{"compound": "Cs2Pt3NpS6", "space_group": "Fmmm", "method": "r2SCAN+rVV10 shifted to the HSE06 gap", "refractive index n_a at 589 nm": 3.25, "n (E ∥ b, λ = 589 nm)": 2.56, "refractive index along the c axis at 589 nm": 3.41}
{"compound": "Ta5V5Ga6", "space_group": "Pm", "method": "DFT-r2SCAN", "volume per atom [Å3/atom]": 15}
{"compound": "V3CSb", "space_group": "Cmcm", "method": "DFT-r2SCAN", "average Bader volume per V atom [Å^3]": 10.7, "average Bader volume per C atom [Å^3]": 11.5, "average Bader volume per Sb atom [Å^3]": 25.0}
{"compound": "Heusler ZrPd2Al", "space_group": "Fm-3m", "system": "+3% biaxial strain in the (001) plane", "method": "DFT-r2SCAN", "wavenumber of the lowest-lying optical phonon at the Brillouin zone centre (negative if imaginary) [cm^-1]": 55.70}
{"compound": "SiTeS", "space_group": "C2", "method": "r2SCAN+D4", "remark": "doubtful: it includes the strain energy of another functional's geometry", "formation energy referenced to the Ibam phases of SiS2 and SiTe2 [meV/atom]": 32.61}
{"compound": "PmTbS3", "space_group": "Pnma", "method": "DFT-r2SCAN", "splitting of the top two valence bands [eV]": 0.00}
{"compound": "pre-perovskite PbTiO3", "space_group": "I4/m", "system": "thallium substitutional on lead (TlPb)", "method": "r2SCAN with HSE06 band edges", "ZPL energy for electron capture by the 0 charge state [eV]": 2.55, "relaxation energy for electron capture in charge state 0 [eV]": 1.14, "average vibrational quantum for electron capture by a centre of charge 0 [meV]": 47, "lower bound on the HR factor for electron capture at charge 0": 24.2, "classical nonradiative multiphonon (NMP) barrier for electron capture in charge state 0 [eV]": 0.44, "luminescence peak if a centre of charge 0 captures an electron radiatively [eV]": 1.41}
{"compound": "CrVS4", "space_group": "P-6m2", "system": "at 300 K", "method": "r2SCAN+rVV10", "wavenumber below which modes carry 50% of the heat in a polycrystal with 100 nm grains [cm^-1]": 131, "wavenumber below which modes carry 90% of the heat in a polycrystal with 100 nm grains [cm^-1]": 221}
{"compound": "Ca4BiSbS", "space_group": "Cmcm", "method": "r2SCAN+SOC", "spin-orbit-induced spin splitting in the valence band [meV]": 0.00, "valence-band spin-splitting coefficient α [eV Å]": 0.00, "conduction band spin-splitting energy [meV]": 0.00, "conduction band spin splitting parameter α_c [eV Å]": 0.00}
{"compound": "Mo8CrW", "space_group": "P-1", "method": "PBEsol+SOC", "near-Fermi-level density of states (DOS, window half-width ≈ 0.2 eV) [states/eV per atom]": 0.662}
{"compound": "spinel CdCr2O4", "method": "PBEsol+U, on the crystal relaxed again in that", "maximum Gamma-point phonon wavenumber with the LO-TO correction [cm^-1]": 672}
{"compound": "Pb2(SO4)F2", "space_group": "C2/c", "system": "oxygen-on-fluorine antisite defect (OF), in the growth that favours it most", "method": "r2SCAN with HSE06 band edges", "formation energy with the Fermi level at midgap [eV]": -0.18}
{"compound": "amorphous BLaO3 on GaN", "method": "r2SCAN with hybrid band edges", "remark": "a learned potential made the glass; this method failed a lab check: barrier for electrons", "E_c(BLaO3) - E_c(GaN) [eV]": 2.41}
{"compound": "K2TlNpCl6", "space_group": "P21/c", "method": "r2SCAN+rVV10", "convex hull distance ΔE_hull [meV/atom]": 60, "atomisation energy per atom [eV per atom]": 3.84, "mass density [g/cc]": 3.88, "heat of formation with spin-orbit effects included [eV per atom]": -2.103}
{"compound": "Ni4PtSe8", "space_group": "C2/m", "method": "DFT-r2SCAN", "net magnetization [Bohr magnetons per atom]": 0.0}
{"compound": "MgSi9C9 (0001) surface", "space_group": "P3m1", "method": "DFT-PBEsol", "surface energy per unit area [J m-2]": 2.0}
{"compound": "MgFePd6", "space_group": "P4/mmm", "system": "indium substitutional on magnesium (InMg), 1 in 4", "method": "OFR2", "near-Fermi-level density of states (DOS, window half-width ≈ 0.4 eV) [states/eV per atom]": 0.808, "near-E_F spin polarization [%]": -13.27, "net μ_spin per cell [μ_B]": 17.38, "maximum local spin moment [μ_B]": 3.281}
{"compound": "PbGeO3", "space_group": "R-3", "method": "DFT-r2SCAN", "effective mass of electrons [m_0]": 0.61}
{"compound": "Sc2Mg3AgAu2", "space_group": "P-4m2", "method": "DFT-r2SCAN", "3d-projected local density of states at the Fermi level per eV per scandium atom": 1.17, "4d-projected local density of states at the Fermi level per eV per silver atom": 0.061, "5d-projected local density of states at the Fermi level per eV per gold atom": 0.066}
{"compound": "Y2Al", "space_group": "Pnma", "system": "yttrium hopping between interstitial positions, path: the easiest", "method": "r2SCAN on a learned potential's paths", "migration barrier [eV]": 0.46}
{"compound": "SrAl2Sb2O7", "space_group": "R32", "method": "DFT-r2SCAN", "DOS effective mass m_d* of the conduction band [m_0]": 3.4, "N_c at 300 K [cm⁻³]": 1.6e+20, "E_CB2 − E_CB1 [eV]": 1.31, "hole effective mass [m_0]": 2.3, "hole DOS mass m_dh [m_0]": 2.4, "N_V (300 K) [cm⁻³]": 9.6e+19}
{"compound": "NbNi2Al3", "space_group": "P4/mmm", "method": "PET-OMat-S (machine-learned potential)", "volume per atom [Å3/atom]": 14}
{"compound": "Mg3MnN4", "space_group": "Pmn2_1", "method": "DFT-r2SCAN", "rms displacement u_rms of Mg along [100] at T = 298 K [angstrom]": 0.079, "root-mean-square displacement of magnesium atoms along b at 298 K [angstrom]": 0.078, "square root of the c-axis mean-square displacement (MSD) of Mg at 298 K [angstrom]": 0.091, "rms displacement u_rms of Mn along [100] at T = 298 K [angstrom]": 0.060, "root-mean-square displacement of manganese atoms along b at 298 K [angstrom]": 0.059, "square root of the c-axis mean-square displacement (MSD) of Mn at 298 K [angstrom]": 0.062}
{"compound": "MgPt3O6", "space_group": "Cmmm", "system": "free holes", "method": "HSE06+SOC", "maximum PF/τ at 300 K [×10¹⁰ W/(m K² s)]": 42, "maximum PF/τ at 600 K [×10¹⁰ W/(m K² s)]": 59, "maximum PF/τ at 900 K [×10¹⁰ W/(m K² s)]": 70}